DFT results

Compound	Space group	Theory	Result
Bi2Sc4SbSe	No. 10	r2SCAN+rVV10	states at Fermi level with spin-orbit coupling 0.35 per eV per atom
GaPt5As	No. 123	DFT-r2SCAN	states at Fermi level with spin-orbit coupling 0.18 per eV per atom
AuPdLa	No. 189	DFT-r2SCAN	states at Fermi level with spin-orbit coupling 0.45 per eV per atom
La4SnCBi	Cmcm	DFT-r2SCAN	states at Fermi level with spin-orbit coupling 0.51 per eV per atom
WTa10	No. 12	DFT-r2SCAN	states at Fermi level with spin-orbit coupling 1.13 per eV per atom; cohesive energy with spin-orbit coupling 7.54 eV/atom
RhNbTa2	No. 123	DFT-r2SCAN	states at Fermi level with spin-orbit coupling 0.83 per eV per atom; cohesive energy with spin-orbit coupling 6.95 eV/atom
Pd14Te	P-1	DFT-r2SCAN	states at Fermi level with spin-orbit coupling 1.18 per eV per atom
Zr2PtSi	Amm2	DFT-r2SCAN	states at Fermi level with spin-orbit coupling 0.85 per eV per atom; cohesive energy with spin-orbit coupling 6.27 eV/atom